First-principles data

CaLaPd4Sn2 (P-6m2) by r2SCAN => permittivity at 633 nm (ε1) -3.3, permittivity at 633 nm (ε2) 7.8
Cs2Cd5SnSe8 (C2/c), temperature: 300 by Boltzmann equation in r2SCAN+rVV10 => mean lattice thermal conductivity at 300 K by the Boltzmann equation in r2SCAN 0.35 W/(m K), lattice thermal conductivity in its worst direction at 300 K by the Boltzmann equation in r2SCAN 0.26 W/(m K), ratio of the best direction's lattice thermal conductivity to the worst's at 300 K by the Boltzmann equation in r2SCAN 1.51, mean width of the phonons, as a share of their frequency, in r2SCAN with dispersion forces at 300 K 5.4 %, share of the lattice thermal conductivity that is tunnelling between modes in r2SCAN with dispersion forces at 300 K 52 %